{"formula": "intermetallic FeCd₂Ag", "sg": "P4/mmm", "case": "+1% biaxial strain in the (001) plane", "xc": "PBEsol+SOC", "density of states within about 0.2 eV of the Fermi energy [states/eV per atom]": 0.592, "largest on-site spin moment [μ_B]": 2.587, "magnitude of the largest atomic orbital magnetic moment [μ_B]": 0.086}
{"formula": "strontium tin oxide SrSnO₃", "sg": "Imma", "case": "O-site N (NO), site 8g at 0.25 0.04 0.25", "xc": "r2SCAN with HSE06 band edges", "remark": "The perfect crystal gains by a distortion that a defect or a carrier set off in another calculation, so it is probably unstable at 0 K, and these numbers are for the undistorted form", "(+/0) defect level above the top of the valence band [eV]": 1.38, "(+/0) defect level below the bottom of the conduction band [eV]": 2.09, "(0/-) defect level above the top of the valence band [eV]": 2.33, "(0/-) defect level below the bottom of the conduction band [eV]": 1.14}